compound, symmetry, functional, total magnetic moment without the Er 4f contribution [μB per formula unit], magnetisation without the erbium 4f contribution [T]
ErCeS3, "P2_1/m, no. 11", r²SCAN, 1, 0.10